Compound; Space group; Theory; Result
Mg-Zr-Cu compound Mg₃Zr₂Cu₄; P3̄m1, #164; r²SCAN; "elastic modulus c11 172 GPa; elastic modulus c12 60.1 GPa; elastic modulus c13 52.8 GPa; elastic modulus c33 174 GPa; elastic modulus c44 40.6 GPa; elastic modulus c14 -15.6 GPa"
Y-Ag-In compound Y₂AgIn; P4/mmm, #123; r²SCAN; "elastic modulus c11 117 GPa; elastic modulus c12 29.4 GPa; elastic modulus c13 55.8 GPa; elastic modulus c33 88.6 GPa; elastic modulus c44 44.0 GPa; elastic modulus c66 20.6 GPa"
La-Co-Cu compound La₂Co₂Cu; Immm, #71; r²SCAN; "elastic modulus c44 13.9 GPa; elastic modulus c55 9.2 GPa; elastic modulus c66 26.0 GPa"
palladium gallium silicide (Pd₈GaSi₂); C2/m, #12; r²SCAN; "elastic modulus c11 194 GPa; elastic modulus c12 143 GPa; elastic modulus c13 137 GPa; elastic modulus c22 241 GPa; elastic modulus c23 172 GPa; elastic modulus c33 202 GPa"
Hf3Pt5; P4/mmm; r²SCAN; "elastic modulus c11 264 GPa; elastic modulus c12 195 GPa; elastic modulus c13 142 GPa; elastic modulus c33 349 GPa; elastic modulus c44 66.8 GPa; elastic modulus c66 123 GPa"
K₂SnN₆H₁₂; R3̄, #148; r²SCAN; elastic modulus c15 -4.5 GPa
Ca-Ir-Cu-Al compound Ca₂IrCuAl₄; Amm2, #38; r²SCAN; "elastic modulus c44 40.2 GPa; elastic modulus c55 37.2 GPa; elastic modulus c66 77.7 GPa"
NiP₂Se₆; C2, #5; r2SCAN+rVV10; "elastic modulus c11 79.1 GPa; elastic modulus c12 22.7 GPa; elastic modulus c13 5.4 GPa; elastic modulus c22 80.5 GPa; elastic modulus c23 5.6 GPa; elastic modulus c33 32.6 GPa"
V-Mn-Ir compound V₆Mn₅Ir; Immm, #71; r²SCAN; "elastic modulus c44 95.9 GPa; elastic modulus c55 77.8 GPa; elastic modulus c66 94.8 GPa"
indium iridium oxide (In₂IrO₆); Pnnm, #58; r²SCAN; "elastic modulus c11 105 GPa; elastic modulus c12 89.3 GPa; elastic modulus c13 105 GPa; elastic modulus c22 265 GPa; elastic modulus c23 112 GPa; elastic modulus c33 215 GPa"
Mg-Pd-Al compound MgPd₂Al₅; Immm, #71; r²SCAN; "elastic modulus c44 36.1 GPa; elastic modulus c55 41.4 GPa; elastic modulus c66 60.8 GPa"
cesium platinum sulfide (Cs₂Pt₃S₄); Fmmm, #69; r2SCAN+rVV10; "elastic modulus c11 77.4 GPa; elastic modulus c12 43.2 GPa; elastic modulus c13 15.0 GPa; elastic modulus c22 79.0 GPa; elastic modulus c23 17.8 GPa; elastic modulus c33 29.5 GPa"
ZnMnSnS4; Imma; r²SCAN; "elastic modulus c44 49.1 GPa; elastic modulus c55 41.6 GPa; elastic modulus c66 21.9 GPa"
gadolinium lutetium oxide (Gd₃Lu₁₃O₂₄); C2, #5; r2SCAN and HSE06; elastic modulus c46 -0.5 GPa
GeSb2Te4; R3m; r2SCAN+rVV10; "elastic modulus c11 73.3 GPa; elastic modulus c12 22.9 GPa; elastic modulus c13 16.7 GPa; elastic modulus c33 41.0 GPa; elastic modulus c44 13.5 GPa; elastic modulus c14 -3.2 GPa"
GaAg₂BS₄; I4̄, #82; r²SCAN; elastic modulus c16 0.4 GPa
Li₂Cs₂GeO₄; P1̄, #2; r²SCAN; "elastic modulus c11 95.4 GPa; elastic modulus c12 24.0 GPa; elastic modulus c13 32.3 GPa; elastic modulus c22 86.7 GPa; elastic modulus c23 27.7 GPa; elastic modulus c33 41.1 GPa"
MnIrAsO6; P-31c; r2SCAN+U; "elastic modulus c11 320 GPa; elastic modulus c12 140 GPa; elastic modulus c13 61.4 GPa; elastic modulus c33 138 GPa; elastic modulus c44 53.5 GPa; elastic modulus c15 -5.7 GPa"
ordered LaAgSn₀.₅Si₀.₅; P3m1, #156; r²SCAN; "elastic modulus c11 142 GPa; elastic modulus c12 59.3 GPa; elastic modulus c13 47.9 GPa; elastic modulus c33 71.9 GPa; elastic modulus c44 42.9 GPa; elastic modulus c14 2.3 GPa"
Zr-Zn-Bi compound Zr₆ZnBi₂; P6̄2m, #189; r²SCAN; "elastic modulus c11 191 GPa; elastic modulus c12 78.3 GPa; elastic modulus c13 72.4 GPa; elastic modulus c33 149 GPa; elastic modulus c44 68.1 GPa"
SrSn₄P₆O₂₄; R3̄, #148; r²SCAN; elastic modulus c15 -0.9 GPa
lanthanum cobalt ruthenium boride (LaCoRu₂B₂); Cmmm, #65; r²SCAN; "elastic modulus c44 80.0 GPa; elastic modulus c55 104 GPa; elastic modulus c66 114 GPa"
tantalum gallium antimonide (Ta₆GaSb); Pm3̄, #200; r²SCAN; "elastic modulus c11 314 GPa; elastic modulus c12 136 GPa; elastic modulus c44 38.3 GPa"
RuPdGaAl; Pmmm; r²SCAN; "elastic modulus c11 298 GPa; elastic modulus c12 161 GPa; elastic modulus c13 154 GPa; elastic modulus c22 334 GPa; elastic modulus c23 113 GPa; elastic modulus c33 318 GPa"